Computed values

compound & space group & functional & result \\
\hline
Co2Fe3Sb(PO4)6 & P1 & r²SCAN+U shifted to the HSE06 gap & static index of refraction (electronic only) 1.76; high-frequency dielectric constant ε_∞ 3.09; optical constant n at 589 nm 1.80; long-wavelength refractive-index anisotropy 0.016; refractive-index anisotropy at 589 nm 0.012; Abbe number (ν_d) 25 \\
Ba4SiI4 & C2/m & r²SCAN+rVV10 shifted to the HSE06 gap & static index of refraction (electronic only) 2.48; high-frequency dielectric constant ε_∞ 6.17; optical constant n at 589 nm 2.08; long-wavelength refractive-index anisotropy 0.139; refractive-index anisotropy at 589 nm 0.221; direct absorption edge (α = 1 μm⁻¹) 0.85 eV \\
BaHoAgSe2S & Cmcm & r²SCAN+rVV10 shifted to the HSE06 gap & static index of refraction (electronic only) 2.53; high-frequency dielectric constant ε_∞ 6.38; optical constant n at 589 nm 2.70; long-wavelength refractive-index anisotropy 0.054; refractive-index anisotropy at 589 nm 0.075; direct absorption edge (α = 1 μm⁻¹) 2.67 eV \\
Cs2LiTlCl6 & Fm-3m & r²SCAN+rVV10 shifted to the HSE06 gap & static index of refraction (electronic only) 1.83; high-frequency dielectric constant ε_∞ 3.35; optical constant n at 589 nm 1.89; Abbe number (ν_d) 17; direct absorption edge (α = 1 μm⁻¹) 3.17 eV; theoretical energy difference ΔE (absorption onset minus band gap) 0.29 eV \\